{"formula": "FeV3", "sg": "#225", "xc": "r2SCAN", "volume of the conventional unit cell (16 atoms) [Å³]": 201.3}